Computed values

Y6SnAs3S2 [#12]
functional: r2SCAN
elastic constant (C46): -6.8 GPa

Zr5Ga2Sb2 [#64]
functional: r2SCAN
elastic constant (C44): 52.4 GPa
elastic constant (C55): 63.1 GPa
elastic constant (C66): 8.1 GPa

Ca6Ag5Sn [#71]
functional: r2SCAN
elastic constant (C44): 22.2 GPa
elastic constant (C55): 12.9 GPa
elastic constant (C66): 24.8 GPa

BeZnSi2As4 [#82]
functional: r2SCAN
elastic constant (C16): 0.6 GPa